Formula	Space group	Functional	Result
PtAsO4	I4_1md, No. 109	DFT (r2SCAN)	number of 5d electrons per platinum atom in filled states 7.7; normalized first moment of the occupied Pt 5d projected density of states about EF -4.75 eV; number of 4s electrons per arsenic atom in filled states 1.1; normalized first moment of the occupied As 4s projected density of states about EF -10.16 eV; number of 4p electrons per arsenic atom in filled states 1.3; normalized first moment of the occupied As 4p projected density of states about EF -7.75 eV
Tl2MgSn2S6	C2/m, No. 12	r²SCAN+rVV10	number of 6s electrons per thallium atom in filled states 1.9; barycentre of the filled part of the Tl 6s band referenced to the valence band edge Ev -4.36 eV; number of 6p electrons per thallium atom in filled states 0.9; number of 5s electrons per tin atom in filled states 1.2; barycentre of the filled part of the Sn 5s band referenced to the valence band edge Ev -8.21 eV; number of 5p electrons per tin atom in filled states 2.0
Sc2HfCo3	P-3m1, No. 164	DFT (r2SCAN)	number of 3d electrons per scandium atom in filled states 2.0; normalized first moment of the occupied Sc 3d projected density of states about EF -1.88 eV; number of 5d electrons per hafnium atom in filled states 3.2; normalized first moment of the occupied Hf 5d projected density of states about EF -2.26 eV; number of 3d electrons per cobalt atom in filled states 7.9; normalized first moment of the occupied Co 3d projected density of states about EF -1.88 eV
Yb3Ir3Ga8	Immm	DFT (r2SCAN)	number of 5d electrons per ytterbium atom in filled states 2.0; normalized first moment of the occupied Yb 5d projected density of states about EF -3.73 eV; number of 4f electrons per ytterbium atom in filled states 13.6; normalized first moment of the occupied Yb 4f projected density of states about EF -0.60 eV; number of 5d electrons per iridium atom in filled states 8.0; normalized first moment of the occupied Ir 5d projected density of states about EF -2.82 eV
Nb2Ni3Al	P6_3/mmc, No. 194	DFT (r2SCAN)	number of 4d electrons per niobium atom in filled states 4.3; normalized first moment of the occupied Nb 4d projected density of states about EF -2.28 eV; number of 3d electrons per nickel atom in filled states 8.8; normalized first moment of the occupied Ni 3d projected density of states about EF -2.37 eV; number of 3p electrons per aluminum atom in filled states 2.5; normalized first moment of the occupied Al 3p projected density of states about EF -3.41 eV
Ti2Al	Pnma, No. 62	DFT (r2SCAN)	number of 3d electrons per titanium atom in filled states 2.9; normalized first moment of the occupied Ti 3d projected density of states about EF -1.19 eV; number of 3p electrons per aluminum atom in filled states 2.5; normalized first moment of the occupied Al 3p projected density of states about EF -2.39 eV
K2GaNpCl6	R3	r²SCAN+U	number of 5f electrons per neptunium atom in filled states 4.2; barycentre of the filled part of the Np 5f band referenced to the valence band edge Ev -0.36 eV; number of 3p electrons per chlorine atom in filled states 5.5; barycentre of the filled part of the Cl 3p band referenced to the valence band edge Ev -3.19 eV
La2ZrPt3Si4	P-4m2, No. 115	DFT (r2SCAN)	number of 5d electrons per platinum atom in filled states 8.9; normalized first moment of the occupied Pt 5d projected density of states about EF -4.11 eV; number of 3p electrons per silicon atom in filled states 2.9; normalized first moment of the occupied Si 3p projected density of states about EF -3.33 eV
CuAlGeS4	I-4, No. 82	DFT (r2SCAN)	number of 3d electrons per copper atom in filled states 9.8; barycentre of the filled part of the Cu 3d band referenced to the valence band edge Ev -1.18 eV; number of 3p electrons per aluminum atom in filled states 1.6; number of 4s electrons per germanium atom in filled states 1.2; barycentre of the filled part of the Ge 4s band referenced to the valence band edge Ev -10.34 eV; number of 4p electrons per germanium atom in filled states 2.2
LaNi4Al8	I4/mmm, No. 139	DFT (r2SCAN)	number of 5d electrons per lanthanum atom in filled states 2.8; normalized first moment of the occupied La 5d projected density of states about EF -2.83 eV; number of 4f electrons per lanthanum atom in filled states 0.2; normalized first moment of the occupied La 4f projected density of states about EF -2.05 eV; number of 3d electrons per nickel atom in filled states 8.9; normalized first moment of the occupied Ni 3d projected density of states about EF -2.26 eV
Cu5(NH3)4(CN)6	P2_1/c, No. 14	r²SCAN+rVV10	number of 3d electrons per copper atom in filled states 9.6; barycentre of the filled part of the Cu 3d band referenced to the valence band edge Ev -1.74 eV; number of 2p electrons per carbon atom in filled states 2.6; barycentre of the filled part of the C 2p band referenced to the valence band edge Ev -4.36 eV; number of 2p electrons per nitrogen atom in filled states 4.0; barycentre of the filled part of the N 2p band referenced to the valence band edge Ev -5.68 eV
Cu2C5NH4SCl	Pc, No. 7	DFT (r2SCAN)	number of 2p electrons per nitrogen atom in filled states 3.3; barycentre of the filled part of the N 2p band referenced to the valence band edge Ev -5.77 eV; number of 1s electrons per hydrogen atom in filled states 0.6; barycentre of the filled part of the H 1s band referenced to the valence band edge Ev -7.27 eV; number of 3d electrons per copper atom in filled states 9.8; barycentre of the filled part of the Cu 3d band referenced to the valence band edge Ev -1.62 eV
Cu6ZnGa2	C2/m, No. 12	DFT (r2SCAN)	number of 3d electrons per copper atom in filled states 9.8; normalized first moment of the occupied Cu 3d projected density of states about EF -3.44 eV; number of 3d electrons per zinc atom in filled states 10; normalized first moment of the occupied Zn 3d projected density of states about EF -8.01 eV; number of 4s electrons per gallium atom in filled states 1.4; normalized first moment of the occupied Ga 4s projected density of states about EF -7.33 eV
EuFeP2O7	P-1	r²SCAN+U	number of 5d electrons per europium atom in filled states 0.8; barycentre of the filled part of the Eu 5d band referenced to the valence band edge Ev -7.76 eV; number of 4f electrons per europium atom in filled states 7.0; barycentre of the filled part of the Eu 4f band referenced to the valence band edge Ev -0.07 eV; number of 3d electrons per iron atom in filled states 6.2; barycentre of the filled part of the Fe 3d band referenced to the valence band edge Ev -6.09 eV
Lu3Ru2Cu	P4/mmm, No. 123	DFT (r2SCAN)	number of 3d electrons per copper atom in filled states 9.7; normalized first moment of the occupied Cu 3d projected density of states about EF -3.36 eV
Sc3Au4Ga4	Immm, No. 71	DFT (r2SCAN)	number of 4p electrons per gallium atom in filled states 2.6; normalized first moment of the occupied Ga 4p projected density of states about EF -3.32 eV